DFT results

compound & symmetry & method & result \\
\hline
SrSiS3 & C2/m & r2SCAN shifted to the HSE06 gap & onset of direct absorption at 1 per μm 4.09 eV; calculated onset above band gap 0.46 eV; onset of direct absorption at 10 per μm 4.60 eV; direct absorption at 589 nm 0.00 per μm; efficiency of an ideal solar cell 0.5 μm thick by direct absorption 0.0 % \\
BaCuSi4O10 & P4/ncc & r2SCAN shifted to the HSE06 gap & onset of direct absorption at 1 per μm 5.36 eV; calculated onset above band gap 0.68 eV; onset of direct absorption at 10 per μm 6.28 eV; direct absorption at 589 nm 0.00 per μm; efficiency of an ideal solar cell 0.5 μm thick by direct absorption 0.0 % \\
LiAlGeS$_{4}$ & I-4, tetragonal & r2SCAN shifted to the HSE06 gap & onset of direct absorption at 1 per μm 4.28 eV; calculated onset above band gap 0.45 eV; onset of direct absorption at 10 per μm 4.36 eV; direct absorption at 589 nm 0.00 per μm; efficiency of an ideal solar cell 0.5 μm thick by direct absorption 0.0 % \\
Bi$_{7}$Fe$_{3}$Ti$_{3}$O$_{21}$ & Cm, monoclinic & r2SCAN+U shifted to the HSE06 gap & onset of direct absorption at 1 per μm 3.85 eV; calculated onset above band gap 0.50 eV; onset of direct absorption at 10 per μm 4.34 eV; direct absorption at 589 nm 0.00 per μm; efficiency of an ideal solar cell 0.5 μm thick by direct absorption 0.3 % \\
C$_{14}$H$_{16}$N$_{8}$O$_{4}$Pt & P-1, triclinic & r2SCAN+rVV10 shifted to the HSE06 gap & onset of direct absorption at 1 per μm 3.81 eV; calculated onset above band gap 0.42 eV; onset of direct absorption at 10 per μm 4.33 eV; direct absorption at 589 nm 0.00 per μm; efficiency of an ideal solar cell 0.5 μm thick by direct absorption 0.4 % \\
Ca$_{4}$GeSe$_{5}$ & I4, tetragonal & r2SCAN+rVV10 shifted to the HSE06 gap & onset of direct absorption at 1 per μm 2.97 eV; calculated onset above band gap 0.18 eV; onset of direct absorption at 10 per μm 2.97 eV; direct absorption at 589 nm 0.00 per μm; efficiency of an ideal solar cell 0.5 μm thick by direct absorption 4.7 % \\
CdPt(PO4)2 & C2/m & r2SCAN shifted to the HSE06 gap & onset of direct absorption at 1 per μm 3.76 eV; calculated onset above band gap 0.47 eV; onset of direct absorption at 10 per μm 4.34 eV; direct absorption at 589 nm 0.00 per μm; efficiency of an ideal solar cell 0.5 μm thick by direct absorption 0.4 % \\
B$_{3}$N$_{3}$H$_{6}$Cl$_{6}$ & Pnma, orthorhombic & r2SCAN+rVV10 shifted to the HSE06 gap & onset of direct absorption at 1 per μm 7.65 eV; calculated onset above band gap 0.26 eV; onset of direct absorption at 10 per μm 8.10 eV; direct absorption at 589 nm 0.00 per μm; efficiency of an ideal solar cell 0.5 μm thick by direct absorption 0.0 % \\
K2PuSi2O6 & R-3m & r2SCAN shifted to the HSE06 gap & onset of direct absorption at 1 per μm 2.81 eV; calculated onset above band gap 0.06 eV; onset of direct absorption at 10 per μm 3.33 eV; direct absorption at 589 nm 0.00 per μm; efficiency of an ideal solar cell 0.5 μm thick by direct absorption 6.7 % \\
Mg$_{2}$Sn$_{3}$O$_{8}$ & P6$_{3}$mc, hexagonal & r2SCAN shifted to the HSE06 gap & onset of direct absorption at 1 per μm 4.15 eV; calculated onset above band gap 0.19 eV; onset of direct absorption at 10 per μm 5.36 eV; direct absorption at 589 nm 0.00 per μm; efficiency of an ideal solar cell 0.5 μm thick by direct absorption 0.0 % \\
lithium tetraamidoaluminate (LiAl(NH$_{2}$)$_{4}$) & P2$_{1}$/c, monoclinic & r2SCAN+rVV10 shifted to the HSE06 gap & onset of direct absorption at 1 per μm 5.06 eV; calculated onset above band gap 0.05 eV; onset of direct absorption at 10 per μm 6.51 eV; direct absorption at 589 nm 0.00 per μm; efficiency of an ideal solar cell 0.5 μm thick by direct absorption 0.0 % \\
potassium trichlorocuprate(I) (K$_{2}$CuCl$_{3}$) & Pnma, orthorhombic & r2SCAN+rVV10 shifted to the HSE06 gap & onset of direct absorption at 1 per μm 4.14 eV; calculated onset above band gap 0.07 eV; direct absorption at 589 nm 0.00 per μm; efficiency of an ideal solar cell 0.5 μm thick by direct absorption 0.0 % \\